compound; space group; case; theory; remark; result; experiment
TlLuF6; P-6; start: r²SCAN; GW (G₀W₀@r2SCAN); -; calculated band gap 6.6 eV; -
GaSn11; Cm; -; MACE-MPA-0 (machine-learned potential); without LO-TO splitting; highest optical phonon frequency at Γ 127 cm-1; -
Y3InZrN4; P4/nmm; -; r2SCAN; -; "mass per unit volume 6.22 g/cm3; E_compound − E_competing phases 130 meV per atom; cohesive energy per atom 6.03 eV/atom; N(E_F) 0.18 per eV per atom"; -
LiSrPo3; Cmcm; -; r2SCAN; -; mean atomic volume 34 Å3/atom; -
NaBeN; P-6m2; -; HSE06; -; calculated band gap 2.1 eV; -
Ba2CrOsO6; P6_3/mmc; -; r2SCAN linear response, mean field; -; Néel temperature in the mean-field approximation (linear response) 790 K; -
Nb2SiAs; P6_3/mmc; -; rSCAN; -; density of states within about 0.2 eV of the Fermi energy 0.384 states/eV per atom; -
ScInGaN3; P3m1; -; PBEsol; -; ε(0) 47; -
SmCoSi2; Cmcm; -; r2SCAN; 4f levels left out; calculated band gap 0.0 eV; -
LiBaP; P4/nmm; gap: G0W0, wavelength: 589, thickness: 100; r2SCAN+rVV10 with independent particles and G0W0's gap, at long wavelengths; -; "long-wavelength refractive index (IPA) 2.87; independent-particle birefringence Δn in the long-wavelength limit 0.238"; -
Rb5S2Cl; Pnma; -; HSE06 under pressure (with r2SCAN+rVV10's cells and pressures); -; HSE06 minimum direct gap deformation potential dE_g^dir/d ln V -2.83 eV; -
Si3As2; C2/m; -; HSE06; -; calculated band gap 0.5 eV; -
ScInAlN3(11-20) slab; P3m1; 6.2 Å film; PBEsol; -; surface electron affinity χ 4.1 eV; -
N-doped ZnSe (10^16.89 cm⁻³) grown at 1000 °C with an anion share of 0; -; -; VASP (PBEsol); in holes, at the solubility limit; log10 of the doping limit in cm⁻³ 18.86; -
Ag2S; Pn-3m; -; PBEsol; -; mass per unit volume 5.448 g/cm3; Ag2S (argentite): density 7.04 g/cm³ (given as specific gravity, natural mineral)
Cs2NiO3; P-1; double counting: following, kelvin: 600; PBEsol+DMFT at 600 K, paramagnetic; -; "charge gap of the paramagnetic DMFT solution 0.0 eV; largest screened local moment along one axis from paramagnetic DMFT 1.6 Bohr magnetons; largest DMFT instantaneous on-site magnetic moment (z component) 1.87 Bohr magnetons"; -